Calculated properties

Within r2SCAN with HSE06's shift, amorphous Zr48Si26Hf17La9 oxide (remark: a learned potential made the glass) is found to have a calculated optical band gap (Tauc) of 5.414 eV and a RI at 633 nm of 1.981. amorphous As45Se38S17 was studied in r2SCAN with HSE06's shift (remark: a learned potential made the glass; this method failed a lab check: Tauc gap, between like materials), where its calculated optical band gap (Tauc) equals 1.543 eV. a-Si₀.₉₅Ba₀.₀₅O₁.₄₄₂N₀.₃₃₈ was studied in r2SCAN with HSE06's shift (remark: a learned potential made the glass), where its calculated optical band gap (Tauc) equals 5.237 eV and its RI at 633 nm equals 1.579. Within r2SCAN with HSE06's shift, a-(HfO₂)₀.₅₉(SrO)₀.₂₄(SiO₂)₀.₁(ZrO₂)₀.₀₇ (remark: a learned potential made the glass) is found to have a calculated optical band gap (Tauc) of 5.495 eV and a RI at 633 nm of 1.933. Within r2SCAN with HSE06's shift, a-(In₂O₃)₀.₂₇₃(Al₂O₃)₀.₁₆₅(SiO₂)₀.₂₈₈(SnO₂)₀.₂₇₃ (remark: a learned potential made the glass) is found to have a calculated optical band gap (Tauc) of 3.271 eV and a RI at 633 nm of 1.872. amorphous Ti48Lu40Zr12 oxide was studied in r2SCAN with HSE06's shift (remark: a learned potential made the glass), where its calculated optical band gap (Tauc) equals 4.313 eV and its RI at 633 nm equals 2.207. Within r2SCAN with HSE06's shift, a-Ge₂₂As₁₄Te₁₁Se₅₃ (remark: a learned potential made the glass; this method failed a lab check: Tauc gap, between like materials) is found to have a calculated optical band gap (Tauc) of 1.461 eV. Within r2SCAN with HSE06's shift, a-Si₀.₇₁Al₀.₁₆B₀.₁₃O₁.₀₆₇N₀.₅₂₅ (remark: a learned potential made the glass) is found to have a calculated optical band gap (Tauc) of 5.243 eV and a RI at 633 nm of 1.690. Within r2SCAN with HSE06's shift, a-(Bi₂O₃)₀.₂₅(TiO₂)₀.₄₈₇(PbO)₀.₂₆₂ (remark: a learned potential made the glass) is found to have a calculated optical band gap (Tauc) of 3.56 eV. Within r2SCAN with HSE06's shift, amorphous As38Ge32Te30 (remark: a learned potential made the glass; this method failed a lab check: Tauc gap, between like materials) is found to have a calculated optical band gap (Tauc) of 0.590 eV. Within r2SCAN with HSE06's shift, a-(Y₂O₃)₀.₂₉₃(HfO₂)₀.₃₂₇(ZrO₂)₀.₃₁₃(Al₂O₃)₀.₀₆₈ (remark: a learned potential made the glass) is found to have a calculated optical band gap (Tauc) of 5.334 eV and a RI at 633 nm of 2.038. Within r2SCAN with HSE06's shift, a-Ge₃₆Sb₃₀Te₃₄ (remark: a learned potential made the glass; this method failed a lab check: Tauc gap, between like materials) is found to have a calculated optical band gap (Tauc) of 0.341 eV. a-(Ta₂O₅)₀.₈₁₈(ZrO₂)₀.₁₈₂ was studied in r2SCAN with HSE06's shift (remark: a learned potential made the glass), where its calculated optical band gap (Tauc) equals 4.615 eV and its RI at 633 nm equals 2.129. amorphous Hf63Ti27Si10 oxide was studied in r2SCAN with HSE06's shift (remark: a learned potential made the glass), where its calculated optical band gap (Tauc) equals 4.395 eV and its RI at 633 nm equals 2.107. Within r2SCAN with HSE06's shift, a-(HfO₂)₀.₇₂₂(SiO₂)₀.₁₆₅(ZrO₂)₀.₀₈₂(Al₂O₃)₀.₀₃₁ (remark: a learned potential made the glass) is found to have a calculated optical band gap (Tauc) of 5.510 eV and a RI at 633 nm of 1.993. a-(Ta₂O₅)₀.₈₉(Al₂O₃)₀.₁₁ was studied in r2SCAN with HSE06's shift (remark: a learned potential made the glass), where its calculated optical band gap (Tauc) equals 4.728 eV and its RI at 633 nm equals 2.035.